First-principles data

Cs2PbMnBr6 (P-3m1) by r²SCAN + spin-orbit coupling -> magneto-crystalline anisotropy energy density K_MCA 0.016 MJ/m³, magnetocrystalline anisotropy (MCA) 0.036 meV per magnetic atom
intermetallic NiPt4Au (#123) by r²SCAN + spin-orbit coupling -> magneto-crystalline anisotropy energy density K_MCA -2.80 MJ/m³, magnetocrystalline anisotropy (MCA) -1.6 meV per magnetic atom, spin magnetisation 0.25 T
Sr3ZnRu2O9 (P-3m1) by r²SCAN + spin-orbit coupling -> magneto-crystalline anisotropy energy density K_MCA 0.24 MJ/m³, magnetocrystalline anisotropy (MCA) 0.14 meV per magnetic atom
intermetallic CoPt2 (#71) by r²SCAN + spin-orbit coupling -> magneto-crystalline anisotropy energy density K_MCA 4.71 MJ/m³, magnetic hardness parameter κ 3.15, upper limit of the energy product 119 kJ/m³, spin magnetisation 0.77 T
Mn3Pd4Ge (I4/mmm) by r²SCAN + spin-orbit coupling -> magneto-crystalline anisotropy energy density K_MCA -0.65 MJ/m³, magnetocrystalline anisotropy (MCA) -0.16 meV per magnetic atom, spin magnetisation 0.45 T
double perovskite Ba2LuRuO6 by r²SCAN + spin-orbit coupling -> magneto-crystalline anisotropy energy density K_MCA 0.12 MJ/m³, magnetocrystalline anisotropy (MCA) 0.10 meV per magnetic atom
RuHCl6 (#12) by r²SCAN + spin-orbit coupling -> magneto-crystalline anisotropy energy density K_MCA 1.41 MJ/m³, magnetocrystalline anisotropy (MCA) 1.6 meV per magnetic atom
Zr4TaFe5 (P4/mmm) by r²SCAN + spin-orbit coupling -> magneto-crystalline anisotropy energy density K_MCA 1.05 MJ/m³, magnetocrystalline anisotropy (MCA) 0.21 meV per magnetic atom
HgMnSe2 (R-3m) by r²SCAN + spin-orbit coupling -> magneto-crystalline anisotropy energy density K_MCA 0.60 MJ/m³, magnetocrystalline anisotropy (MCA) 0.34 meV per magnetic atom, μ₀H_K 4.0 T, magnetic hardness parameter κ 2.28, upper limit of the energy product 29 kJ/m³, spin magnetisation 0.38 T
intermetallic Zr3Mn2Fe (#123) by r²SCAN + spin-orbit coupling -> magneto-crystalline anisotropy energy density K_MCA 0.75 MJ/m³, magnetocrystalline anisotropy (MCA) 0.17 meV per magnetic atom, μ₀H_K 2.9 T, magnetic hardness parameter κ 1.49, upper limit of the energy product 86 kJ/m³, spin magnetisation 0.66 T
infinite-layer SrFeO2 (P4/mmm) by r²SCAN + spin-orbit coupling -> magneto-crystalline anisotropy energy density K_MCA -3.09 MJ/m³, magnetocrystalline anisotropy (MCA) -1.1 meV per magnetic atom
FeRh3Ga2 (P-3m1) by r²SCAN + spin-orbit coupling -> magneto-crystalline anisotropy energy density K_MCA -0.71 MJ/m³, magnetocrystalline anisotropy (MCA) -0.36 meV per magnetic atom, spin magnetisation 0.64 T
intermetallic TaFeIr2 (#123) by r²SCAN + spin-orbit coupling -> magneto-crystalline anisotropy energy density K_MCA 5.05 MJ/m³, magnetocrystalline anisotropy (MCA) 1.8 meV per magnetic atom
K2Co3O6 (C2) by r²SCAN + spin-orbit coupling -> magneto-crystalline anisotropy energy density K_MCA 0.36 MJ/m³, magnetocrystalline anisotropy (MCA) 0.29 meV per magnetic atom
MgVBr4 (magnesium vanadium bromide) (#10) by r²SCAN + spin-orbit coupling -> magneto-crystalline anisotropy energy density K_MCA 0.030 MJ/m³, magnetocrystalline anisotropy (MCA) 0.030 meV per magnetic atom
RbMnRuCl6 (rubidium manganese ruthenium chloride) (#149) by r²SCAN + spin-orbit coupling -> magneto-crystalline anisotropy energy density K_MCA 0.37 MJ/m³, magnetocrystalline anisotropy (MCA) 0.30 meV per magnetic atom, spin magnetisation 0.18 T
Ba2CuN2 (barium copper nitride) (#139) by r²SCAN + spin-orbit coupling -> magneto-crystalline anisotropy energy density K_MCA -1.09 MJ/m³, magnetocrystalline anisotropy (MCA) -0.73 meV per magnetic atom, spin magnetisation 0.11 T
intermetallic NbMnIrGa (#216) by r²SCAN + spin-orbit coupling -> magneto-crystalline anisotropy energy density K_MCA -5.58 MJ/m³, magnetocrystalline anisotropy (MCA) -2.1 meV per magnetic atom
Li(O2)4 (#166) by r²SCAN + spin-orbit coupling -> magneto-crystalline anisotropy energy density K_MCA -0.29 MJ/m³, magnetocrystalline anisotropy (MCA) -0.025 meV per magnetic atom, spin magnetisation 0.32 T
CrN (chromium nitride) (#71) by r²SCAN + spin-orbit coupling -> magneto-crystalline anisotropy energy density K_MCA 0.31 MJ/m³, magnetocrystalline anisotropy (MCA) 0.035 meV per magnetic atom
CaFe2SiC (#63) by r²SCAN + spin-orbit coupling -> magneto-crystalline anisotropy energy density K_MCA 0.64 MJ/m³, magnetocrystalline anisotropy (MCA) 0.14 meV per magnetic atom
Ti2FeB2 (titanium iron boride) (#65) by r²SCAN + spin-orbit coupling -> magneto-crystalline anisotropy energy density K_MCA 0.069 MJ/m³, magnetocrystalline anisotropy (MCA) 0.022 meV per magnetic atom
La3MnIn3Ge2 (lanthanum manganese indium germanide) (#189) by r²SCAN + spin-orbit coupling -> magneto-crystalline anisotropy energy density K_MCA 0.34 MJ/m³, magnetocrystalline anisotropy (MCA) 0.49 meV per magnetic atom
ScMn2B6 (Immm) by r²SCAN + spin-orbit coupling -> magneto-crystalline anisotropy energy density K_MCA 0.19 MJ/m³, magnetocrystalline anisotropy (MCA) 0.048 meV per magnetic atom